When Rh2GaB2 (I4/mmm) is calculated with DFT-r2SCAN, the avg. Bader charge (Rh) is -0.51 e, the avg. Bader charge (Ga) is 0.47 e and the avg. Bader charge (B) is 0.27 e.
We ran DFT-r2SCAN on LaCdNpO6 (P-31c, trigonal) and found that its main component V_zz of the EFG tensor at Np is -1.19 ×10²¹ V/m², its Np quadrupolar asymmetry parameter η_Q is 0.00, its main component V_zz of the EFG tensor at O is -3.09 ×10²¹ V/m², its O quadrupolar asymmetry parameter η_Q is 0.66, its magnitude of e²qQ/h at the O site is 1.91 MHz and its highest O NQR frequency is 0.535 MHz.
We ran DFT-r2SCAN on Ca3CuAl3Sn2 (P-62m, hexagonal) and found that its 3d-projected local density of states at the Fermi level per eV per calcium atom is 0.18, its 3d-projected local density of states at the Fermi level per eV per copper atom is 0.10, its 3p-projected local density of states at the Fermi level per eV per aluminum atom is 0.22, its 5s-projected local density of states at the Fermi level per eV per tin atom is 0.035 and its 5p-projected local density of states at the Fermi level per eV per tin atom is 0.25.
We ran DFT-r2SCAN on Sc2Ti (C2/m, monoclinic) and found that its Drude plasma energy ħΩ_p is 1.18 eV, its Fermi velocity v_F (rms) is 1.39 ×10⁵ m/s, its λ × ρ_0 is 53.6 ×10⁻¹⁶ Ω m², its plasma frequency along the direction where it is lowest is 1.12 eV, its largest principal plasma frequency is 1.25 eV and its resistivity–mean free path product along the best axis is 46.6 ×10⁻¹⁶ Ω m².
When Ba3Cr2S6 (R-3c) is calculated with DFT-r2SCAN, the energy above the hull (EAH) is 26 meV/atom, the cohesive energy (E_coh) is 4.60 eV/atom and the volumetric mass density is 4.48 g/cm3.
We ran DFT-r2SCAN on CaMg3In4 (P4/mmm, tetragonal) and found that its magnitude of e²qQ/h at the In site is 42.7 MHz and its highest In NQR frequency is 6.94 MHz.
We ran r2SCAN+rVV10 on Au3SnSb (P21/m) and found that its avg. Bader charge (Au) is -0.47 e, its avg. Bader charge (Sn) is 0.87 e and its avg. Bader charge (Sb) is 0.54 e.
When HfZrO4 (P-1) is calculated with DFT-r2SCAN, the directionally averaged linear thermal expansion coefficient α_L at 100 K is 2.2 ppm/K, the directionally averaged linear thermal expansion coefficient α_L at 200 K is 4.6 ppm/K, the directionally averaged linear thermal expansion coefficient α_L at 300 K is 5.9 ppm/K, the directionally averaged linear thermal expansion coefficient α_L at 400 K is 6.6 ppm/K, the directionally averaged linear thermal expansion coefficient α_L at 500 K is 7.0 ppm/K and the directionally averaged linear thermal expansion coefficient α_L at 700 K is 7.4 ppm/K.
When Sr5Ag2In (I4/mcm) is calculated with DFT-r2SCAN, the formation energy is -0.33 eV/atom.
We ran DFT-r2SCAN on TiAs (P63/mmc, hexagonal) and found that its real part of the dielectric function at 633 nm is 3.3 and its imaginary part of the dielectric function at 633 nm is 16.
We ran r2SCAN+U on ZnFeSn2O6 (P1, triclinic) and found that its magnetic moment per atom is 0.00 μ_B/atom.
We ran DFT-r2SCAN on Co2HfIn (P4/mmm, tetragonal) and found that its mean atoms-in-molecules (AIM) basin volume for Co is 15.6 Å^3, its mean atoms-in-molecules (AIM) basin volume for Hf is 13.4 Å^3 and its mean atoms-in-molecules (AIM) basin volume for In is 18.1 Å^3.
When a Sr monovacancy in α-NaFeO2-type SrHfN2 (in the growth that favours it most) is calculated with r2SCAN with HSE06 band edges, the formation energy E_f of the defect with charge +3 for a Fermi level at the top of the valence band is 2.07 eV, the formation energy E_f of the defect with charge +1 for a Fermi level at the top of the valence band is 2.98 eV and the formation energy E_f of the defect with charge -2 for a Fermi level at the top of the valence band is 3.31 eV.
We ran DFT-HSE06 on BaIn2Sb4 (Pnma, orthorhombic) and found that its magnetic moment per atom is 0.00 μ_B/atom.
When SrAg2Al (R-3m, rhombohedral) is calculated with DFT-r2SCAN, the volume is 24.7 A^3/atom.
We ran DFT-r2SCAN on IrPd2Zn3 (P4/mmm, tetragonal) (remark: metallic, and in good metals electrons carry most of the heat) and found that its ratio of bulk modulus to shear modulus is 2.86, its longitudinal acoustic velocity is 4.69 km/s, its shear wave velocity is 2.29 km/s, its average sound speed v_avg is 2.57 km/s, its T_D is 320 K and its minimum lattice contribution to the thermal conductivity is 0.90 W/m·K.
When YScOSe2 (P4/nmm, tetragonal) (at 300 K) is calculated with DFT-r2SCAN, the median speed of the phonons responsible for heat conduction along the hardest heat-flow direction is 1.9 km/s and the median lifetime of phonons carrying heat along the worst-conducting direction is 17 ps.
When KNaBa2Br6 (R3, rhombohedral) is calculated with DFT-r2SCAN, the electron band mass is 0.39 m₀.
We ran DFT-r2SCAN on a neutral Ni monovacancy in BaNi2Al9 (P6/mmm, hexagonal) (Ni-rich) and found that its formation energy without structural relaxation is 2.43 eV and its ΔM_tot is 0.0 μB.
When CsTlAg2Br4 (I222, orthorhombic) is calculated with DFT-HSE06, the theoretical bandgap is 3.08 eV.
We ran Boltzmann transport at a constant relaxation time (r2SCAN's bands fitted to HSE06's, with spin-orbit coupling) on SiTeS (C2/m, monoclinic) (temperature: 600, bands: hse06, doping: 19) and found that its thermopower at n = 10¹⁹ cm⁻³ and T = 600 K within the constant scattering time approximation is -485 uV/K, its conductivity mass of electrons (n = 10¹⁹ cm⁻³, T = 600 K) is 1.04 m₀, its Fermi surface complexity factor at an electron concentration of 10¹⁹ cm⁻³ and 600 K is 3.0, its peak thermoelectric power factor (PF) for electrons at 600 K with a constant relaxation time of 10 fs is 33.2 μW/(cm K²), its maximum n-type power factor along the best axis at 600 K (τ = 10 fs) is 54.9 μW/(cm K²) and its best-to-worst-axis S²σ ratio at 600 K, at the electron concentration that maximises the best-axis S²σ is 22.9.
When the (11-20) surface of Au2Cu2Sn3Bi (P3m1) (10.7 Å film) is calculated with DFT (LDA), the DOS within ~0.2 eV of E_F is 0.466 states/eV per atom.
When BeSi30N40 (Pm) is calculated with DFT-r2SCAN, the volume is 10.3 A^3/atom.
We ran SevenNet-l3i5 (machine-learned potential) on LiSbO3 (R-3c, rhombohedral) and found that its B_0 is 147 GPa.
When CsB3O5 (P212121, orthorhombic) is calculated with DFT-r2SCAN, the Fröhlich coupling constant α for electrons is 4.03, the binding energy of the electron polaron is 162 meV, the electron polaron effective mass is 1.4 m₀ and the mean LO phonon frequency ω_LO is 38 meV.
We ran DFT-r2SCAN on BaCu2HfS4 (I222) (-1.2% uniaxial strain along [100]) and found that its lowest ω_opt(Γ) (< 0 if imaginary) is 26.80 cm⁻¹, its average electronic part of the relative permittivity is 5.914 and its static refractive index n(0) averaged over directions is 2.432.
We ran DFT-r2SCAN on GaAlN2 (P3m1, trigonal) (remark: signs depend on the cell's orientation) and found that its electronic contribution to the Pockels coefficient r33 is 0.07 pm/V, its electronic contribution to the Pockels coefficient r13 is 0.11 pm/V, its electronic contribution to the Pockels coefficient r51 is 0.11 pm/V and its electronic contribution to the Pockels coefficient r22 is -0.26 pm/V.
We ran r2SCAN+rVV10 on Cs3In2Br7 (I4/mmm, tetragonal) and found that its real part of the dielectric function at 633 nm is 2.1 and its imaginary part of the dielectric function at 633 nm is 0.07.
We ran r2SCAN with HSE06 band edges on P at the O position in B-Ta2O5 (C2/c, monoclinic) (site 8f at 0.11 0.45 0.97, in the growth that favours it most) (remark: further charges may be stable) and found that its formation energy E_f of the defect with charge +3 for a Fermi level at the top of the valence band is -6.84 eV, its formation energy E_f of the defect with charge +2 for a Fermi level at the top of the valence band is -2.97 eV and its formation energy E_f of the defect with charge -1 for a Fermi level at the top of the valence band is 7.66 eV.
When La4Ni2Sn5 (C2/m) is calculated with DFT-r2SCAN, the main component V_zz of the EFG tensor at Ni is -1.90 ×10²¹ V/m², the Ni quadrupolar asymmetry parameter η_Q is 0.57, the magnitude of e²qQ/h at the Ni site is 7.45 MHz and the highest Ni NQR frequency is 3.92 MHz.
We ran r2SCAN+U+rVV10 on MoF5 (C2/c, monoclinic) and found that its energy above the hull (EAH) is 53 meV/atom and its volumetric mass density is 4.03 g/cm3. Experimentally, MoF5 (C2/m) has a density of 3.5 g/cm³.
When Sr4Pd2Cu (Cm, monoclinic) is calculated with DFT-r2SCAN, the Drude plasma energy ħΩ_p is 2.48 eV, the Fermi velocity v_F (rms) is 4.32 ×10⁵ m/s, the λ × ρ_0 is 36.9 ×10⁻¹⁶ Ω m², the plasma frequency along the direction where it is lowest is 2.00 eV, the largest principal plasma frequency is 2.90 eV and the resistivity–mean free path product along the best axis is 27.6 ×10⁻¹⁶ Ω m².